DFT results

compound & space group & system & theory & remark & result \\
\hline
Sn2TiCa2O8 & C2/m & - & DFT (r2SCAN) & - & constant-volume specific heat (Cv, 298 K) 0.507 J g⁻¹ K⁻¹ \\
tetragonal Sn(100)/orthorhombic BaAu2P4(011) interface & - & - & r²SCAN+rVV10 & - & shortest nearest-neighbour distance across the interface 2.59 angstrom; potential step due to the interface dipole -0.77 eV \\
V12FeAl3 & Pmmm & - & DFT (r2SCAN) & - & d(log moment)/d(log volume) 6.32; bulk modulus (K) 169 GPa \\
dwornikite (NiSO4·H2O) & - & absolute temperature 300 K & r²SCAN+U & - & 100 × F_cubic/F_harmonic at classical thermal displacements 14 \\
LaCoSiP & P4/nmm & - & BLYP & doubtful: it includes the strain energy of another functional's geometry & heat of formation -0.82 eV/atom \\
AgHoTe2 & P-42_1m & conduction-band electrons & r²SCAN with spin–orbit coupling & The undoped crystal's own electrons and holes change the coefficient by 10 μV/K or more up to 10¹⁸ per cm³ at 900 K, and the second set's often at heavier doping and lower temperature too. Those values hang on the gap, and on giving electrons and holes the same relaxation time. r2SCAN usually makes a gap too narrow. In the DFT code and without spin-orbit coupling, HSE06 gives these bands a gap of 1.42 eV & maximum power factor divided by relaxation time at 300 K with a Seebeck coefficient magnitude of at least 100 μV/K 8.5 ×10¹⁰ W/(m K² s); maximum power factor divided by relaxation time at 600 K with a Seebeck coefficient magnitude of at least 100 μV/K 33 ×10¹⁰ W/(m K² s) \\
ScY2Rb3O6 & C2/m & - & r²SCAN shifted to the HSE06 gap & - & RI (long-wavelength limit) 1.84; ε_∞ 3.40; n at 589 nm 1.87; long-wavelength refractive-index anisotropy 0.062; birefringence Δn at 589 nm 0.066; Abbe no. 41 \\
InCdAgSe3 & Cm & H interstitial (H_i), at the allowed chemical potentials that minimize its formation energy & r²SCAN+rVV10 with HSE06 band edges & - & formation energy E_f of the defect with charge +1 for a Fermi level at the top of the valence band 0.77 eV; formation energy E_f of the defect with charge 0 for a Fermi level at the top of the valence band 1.50 eV; formation energy E_f of the defect with charge -1 for a Fermi level at the top of the valence band 2.81 eV \\
UGaKCl6 & P-31c & - & r²SCAN+U & - & absolute value of the spin moment μ_S at the U site (SOC included) 1.78 μ_B; total spin magnetic moment with spin-orbit coupling 1.90 μB per formula unit \\
Al6PAs5 & P-4m2 & pressure: 3 GPa & M06-2X & - & calculated direct gap E_g,dir 4.115 eV \\
Bi2Ti2O7 & Fd-3m & - & DFT (r2SCAN) & - & calculated derivative of the smallest direct gap with respect to ln V 0.61 eV; bulk modulus (K) 190 GPa \\
Mo4WNb & C2/m & - & DFT (r2SCAN) & - & C46 0.5 GPa \\
Mg3Yb4H14 & P-62m & - & r²SCAN with spin–orbit coupling & The undoped crystal's own electrons and holes change the coefficient by 10 μV/K or more up to 10¹⁹ per cm³ at 300 K, up to 10²¹ at 600 K and up to 10²¹ at 900 K, and the second set's often at heavier doping and lower temperature too. Those values, of which some even have their sign reversed, hang on the gap, and on giving electrons and holes the same relaxation time. r2SCAN usually makes a gap too narrow. HSE06 gives these bands a gap of 1.83 eV; The holes are so heavy that they may hop rather than move in bands, which the calculation assumes & ratio of electrical conductivity to relaxation time at 300 K without doping 0.017 ×10¹⁸ per Ω m s; ratio of electrical conductivity to relaxation time at 600 K without doping 1.8 ×10¹⁸ per Ω m s; ratio of electrical conductivity to relaxation time at 900 K without doping 8.4 ×10¹⁸ per Ω m s \\
Ir3NpK2O12 & R-3m & - & DFT (r2SCAN) & - & electric field gradient (EFG) V_zz at potassium nuclei 0.13 ×10²¹ V/m²; K quadrupolar coupling magnitude 0.195 MHz; maximum potassium nuclear quadrupole resonance (NQR) frequency 0.097 MHz \\
MgTeO4 & P2/c & H interstitial (H_i), reservoirs: phases into which the host would decompose & r²SCAN with HSE06 band edges & further charges may be stable & ΔH_f (E_F = E_VBM + E_g/2) -0.16 eV \\
WVP2 & P-3m1 & - & DFT (r2SCAN) & - & d_NN(V–P) 2.38 angstrom; d_NN(W–P) 2.46 angstrom \\